SCAN gives BN (F-43m) a unit cell volume (Z = 4) of 46.94 Å³.

WC predicts that cubic MoTi (Pm-3m) has a unit cell volume of 30.91 Å³ and a number of atoms in the cell of 2.

CHGNet 0.3.0 (machine-learned potential) predicts that trigonal Ca3CdNb2O9 (P-3m1) has a unit cell volume (15 atoms) of 215.9 Å³.

PBEsol predicts that MnFeCo3Ni3 (Amm2) has a unit cell volume of 169.3 Å³, a number of atoms in the cell of 16 and a volume per atom of 10.58 Å³.

PBE predicts that NaSi3BO8 (P-1) has a unit cell volume (26 atoms) of 307.3 Å³ and a volume per atom of 11.82 Å³.

r²SCAN predicts that Pd2PtAg (P4/mmm) has a unit cell volume of 62.12 Å³, a number of atoms in the cell of 4 and a volume per atom of 15.53 Å³.

SevenNet-0 (machine-learned potential) predicts that tetragonal CoPt5Zn4 (P4/mmm) has a unit cell volume (Z = 1) of 145.8 Å³.

SG4 predicts that tetragonal Na2PS4Tl (I-42m) has a unit cell volume of 388.6 Å³ and a number of formula units Z of 2.

r²SCAN predicts that tetragonal GeNi2Pd2Ti (P4mm) has a unit cell volume of 83.41 Å³ and a number of atoms in the cell of 6.

r²SCAN gives trigonal AuBaCuH (P3m1) a unit cell volume (Z = 1) of 82.96 Å³.

vdW-DF2 predicts that tetragonal CuKMoN2 (P-4m2) has a unit cell volume (5 atoms) of 88.77 Å³ and a volume per atom of 17.75 Å³.

r²SCAN predicts that tetragonal Ga3RhTi12 (P4/mmm) has a unit cell volume of 257.6 Å³ and a number of formula units Z of 1.

GFN1-xTB (tight binding) gives orthorhombic As3In4Sb (Pmm2) a unit cell volume of 237.1 Å³ and a number of formula units Z of 1.

r²SCAN+rVV10 predicts that Sc2GeS5 (C2/m) has a unit cell volume (32 atoms) of 696.6 Å³.

PBEsol predicts that triclinic AsB4InPSb3 (P1) has a unit cell volume of 177.9 Å³, a number of atoms in the cell of 10 and a volume per atom of 17.79 Å³.

r²SCAN predicts that monoclinic Cu3S6Sc2Y (P2/m) has a unit cell volume (24 atoms) of 454.1 Å³.